Computed values

According to SevenNet-0 (machine-learned potential), 4H diamond (C) (P63/mmc) has a cell volume V (8 atoms) of 45.68 Å³.
According to GGA-PBE, monoclinic Al2GaP3 (No. 8) has a cell volume V (24 atoms) of 505.4 Å³.
According to RPBE, orthorhombic perovskite terbium orthoferrite has a cell volume V (20 atoms) of 237.4 Å³.
According to r²SCAN, Ga3PAs2 (Imm2) has a cell volume V (Z = 2) of 262.5 Å³ and a volume per atom of 21.87 Å³.